Simulation summary

compound; space group; case; theory; remark; result
orthorhombic PdAg3(100) surface; Pmmn; 7.0 Å thin film; r²SCAN+SOC; doubtful; work function 4.51 eV
monoclinic Mg2Ir3Zn6; C2/m; -; DFT (r2SCAN); -; atomic volume 14.2 Å^3/atom
In0.125Al0.5Ga0.375As–AlAs heterointerface on In0.3125Al0.6875As(001); -; -; HSE06+SOC; -; "CBO (AlAs relative to In0.125Al0.5Ga0.375As) -0.089 eV; VBO (In0.125Al0.5Ga0.375As relative to AlAs) 0.251 eV; calculated bandgap of In0.125Al0.5Ga0.375As 1.619 eV; calculated bandgap of AlAs 1.781 eV"
hexagonal antiperovskite Ba3SbN; -; substitutional C impurity at the Sb site (C_Sb), growth conditions giving the lowest defect formation energy; r²SCAN+rVV10 with HSE06 band edges; -; formation energy with the Fermi level at midgap 3.53 eV
CaZrZn2; P4/mmm; -; DFT (r2SCAN); -; "average Ca Bader charge 1.29 e; average Zr Bader charge 1.16 e; average Zn Bader charge -1.23 e"
tetragonal AgCd2GaSe4; I-42m; Ga-on-Cd antisite (Ga_Cd); hybrid DFT (HSE06); -; "(+/0) level relative to the valence band maximum 1.43 eV; (+/0) level's depth below the conduction band minimum 0.01 eV"
cubic MgNi6ZnN2; Fm-3m; -; DFT (r2SCAN); -; "N_3d(EF) of Ni in states/(eV·Ni atom) 0.64; N_3d(EF) of Zn in states/(eV·Zn atom) 0.004; N_2p(EF) of N in states/(eV·N atom) 0.42"
hexagonal Ta3Te4; P6_3/m; -; DFT (r2SCAN); -; resistivity ρ at 300 K 253.2 μΩ-cm
tetragonal Ti4ZrN4; I4/m; -; DFT (r2SCAN); -; lowest zone-center optical phonon frequency (negative if imaginary) 185.0 1/cm
hexagonal Y2Pt4PbGe; P-6m2; 2/2 SL; PET-OMat-S (machine-learned potential); -; bulk modulus B0 118 GPa
tetragonal BaNd2ZnS5; I4/mcm; at 300 kelvin; DFT (r2SCAN); -; "a-axis lattice thermal conductivity 1.4 W/m·K; lattice thermal conductivity κl in the b direction 1.4 W/m·K; lattice thermal conductivity along [001] 1.4 W/m·K"
monoclinic CuPuSnS3; P2_1/m; -; DFT (r2SCAN); -; magnetic moment per atom 0.83 μB/atom
orthorhombic TiAl2; Cmmm; -; DFT (r2SCAN); -; "highest lattice vibrational frequency 388 1/cm; average phonon frequency ⟨ω⟩ 264 1/cm; ΘD from the first moment of the phonon DOS 506 K; max. phononic bandgap width 0 1/cm; vibrational energy at 0 K 49.1 meV/atom; constant-volume specific heat capacity at 298 K 0.639 J g⁻¹ K⁻¹"
Ti6Rh7Al16; Fm-3m; -; PBEsol+DMFT at 600 K with a fixed double counting, paramagnetic; -; "paramagnetic DMFT band gap 0.0 eV; DMFT mass renormalization 1.18; DMFT-calculated electronic heat capacity coefficient per f.u. 52.6 mJ/(mol K²); largest equal-time local moment along one axis in DMFT 1.66 μ_B; max. long-lived local moment mz (DMFT, PM phase) 0.20 μ_B"
Co5Al; Cmmm; -; DFT (r2SCAN); -; "real part of the relative permittivity at 633 nm -7.7; imaginary permittivity ε″ at 633 nm 21"
CsSn2VF8; P-1; -; r²SCAN+U; -; V atomic magnetic moment μ(V) 1.54 μ_B